DFT results

formula & symmetry & theory & remark & result \\
\hline
InSeI & C2/m & PET-OMat-S+D3(BJ) (machine-learned potential) & - & unit cell volume (Z = 4) 404.0 Å³; volume per atom 33.67 Å³ \\
ZrGe & Fm-3m & MS2 & - & unit cell volume 159.9 Å³; number of formula units Z 4; volume per atom 19.98 Å³ \\
Cd$_{2}$SnGeAs$_{2}$Sb$_{2}$ & P1, no. 1 & DFT-PBEsol & - & unit cell volume 233.8 Å³; number of formula units Z 1 \\
4H-tin disulfide & - & PET-OMat-S+D3(BJ) (machine-learned potential) & - & unit cell volume 136.2 Å³; number of formula units Z 2 \\
HfPtPdZn & I$\bar{4}$m2, no. 119 & DFT-r2SCAN & - & unit cell volume 126.8 Å³; number of formula units Z 2 \\
(OF3)(PF6) & R3 & r2SCAN+rVV10 & - & unit cell volume (hexagonal axes, Z = 3) 414.5 Å³ \\
AlIn3P4 & P-43m & DFT (LDA) & - & unit cell volume (8 atoms) 187.0 Å³ \\
pyrite-type CdS$_{2}$ & - & DFT-r2SCAN & - & unit cell volume (12 atoms) 255.6 Å³ \\
calcite-type zinc carbonate & - & optB86b-vdW & - & unit cell volume (hexagonal axes, Z = 6) 283.8 Å³; volume per atom 9.460 Å³ \\
Co$_{4}$In$_{3}$Sn$_{4}$Pb & Amm2, no. 38 & DFT-PBEsol & - & unit cell volume 433.6 Å³; number of formula units Z 2 \\
Cu$_{3}$TaTeSe$_{2}$S & Cm, no. 8 & DFT-HSE06 & - & unit cell volume (16 atoms) 385.3 Å³ \\
Hf$_{2}$RhGe$_{2}$ & P4/mbm, no. 127 & DFT-r2SCAN & - & unit cell volume 170.6 Å³; number of atoms in the cell 10; volume per atom 17.06 Å³ \\
half-Heusler MgCuBi & - & DFT-PBEsol & - & unit cell volume (12 atoms) 254.4 Å³ \\
cubic aluminum antimonide & - & DFT-r2SCAN & - & unit cell volume (Z = 4) 235.7 Å³; volume per atom 29.47 Å³ \\
AgZn$_{2}$GaO$_{4}$ & C2, no. 5 & DFT-PBEsol & doubtful: it relaxed to a cell whose proportions differ from the given one's by over 8% & unit cell volume (Z = 2) 201.4 Å³; volume per atom 12.58 Å³ \\
SrAl$_{2}$PbO$_{6}$ & P4/mmm, no. 123 & MACE-MPA-0 (machine-learned potential) & - & unit cell volume (Z = 1) 113.4 Å³; volume per atom 11.34 Å³ \\
B2 MgAu & - & DFT-PBEsol & - & unit cell volume (2 atoms) 34.67 Å³; volume per atom 17.34 Å³ \\
CsMn$_{4}$AlAs$_{4}$ & I$\bar{4}$m2, no. 119 & r2SCAN+rVV10 & - & unit cell volume 459.8 Å³; number of formula units Z 2 \\
Rh$_{2}$In$_{2}$Sn & P$\bar{3}$m1, no. 164 & mBEEF & - & unit cell volume 94.50 Å³; number of formula units Z 1 \\
Ce$_{3}$GeN & Pm$\bar{3}$m, no. 221 & DFT-PBEsol & - & unit cell volume (5 atoms) 106.1 Å³; volume per atom 21.21 Å³ \\
Hf$_{2}$SnSb$_{3}$ & P$\bar{4}$m2, no. 115 & AM05 & - & unit cell volume (Z = 1) 138.4 Å³ \\
Co$_{5}$Al & P$\bar{6}$2m, no. 189 & SevenNet-0 (machine-learned potential) & - & unit cell volume (Z = 1) 66.94 Å³ \\
YPdCu$_{4}$ & F$\bar{4}$3m, no. 216 & DFT-r2SCAN & - & unit cell volume 345.1 Å³; number of atoms in the cell 24 \\
YBiS$_{2}$Se & P2/m, no. 10 & r2SCAN+D3(BJ) & - & unit cell volume 268.2 Å³; number of atoms in the cell 10; volume per atom 26.82 Å³ \\
Co$_{6}$ZnGeC$_{2}$ & P4/mmm, no. 123 & MACE-MPA-0 (machine-learned potential) & - & unit cell volume 104.0 Å³; number of formula units Z 1 \\
CuTaO$_{3}$ & Pnma, no. 62 & DFT-r2SCAN & - & unit cell volume (Z = 4) 224.4 Å³ \\
CoNi$_{2}$Cu$_{2}$ & C2, no. 5 & EAM (force field) & - & unit cell volume 112.9 Å³; number of formula units Z 2 \\
Y4MgZn & P4/mmm & DFT-r2SCAN & - & unit cell volume (6 atoms) 168.6 Å³; volume per atom 28.10 Å³ \\
CrB-type YSi & Cmcm & DFT (LDA) & - & unit cell volume (Z = 4) 164.6 Å³ \\
Cs$_{2}$AgCeCl$_{6}$ & Fm$\bar{3}$m, no. 225 & r2SCAN+rVV10 & - & unit cell volume (Z = 4) 1269 Å³ \\
BiAuO$_{2}$ & P2$_{1}$/m, no. 11 & DFT-r2SCAN & - & unit cell volume (8 atoms) 140.2 Å³ \\
WGaSe$_{4}$ & C2/m, no. 12 & revTPSS & - & unit cell volume (Z = 4) 514.4 Å³; volume per atom 21.43 Å³ \\